1. beta-silicon nitride, (Al(Si) + Mg(Si)) complex: PBE0 pair binding energy (> 0 is attractive) for Al(Si)⁰ + Mg(Si)⁰ → (Al(Si)-Mg(Si))⁰ 0.48 eV, pair binding energy (> 0 is attractive) for Al(Si)⁰ + Mg(Si)⁻¹ → (Al(Si)-Mg(Si))⁻¹ 0.49 eV, pair binding energy (> 0 is attractive) for Al(Si)⁻¹ + Mg(Si)⁻¹ → (Al(Si)-Mg(Si))⁻² -0.30 eV, pair binding energy (> 0 is attractive) for Al(Si)⁻¹ + Mg(Si)⁻² → (Al(Si)-Mg(Si))⁻³ -1.45 eV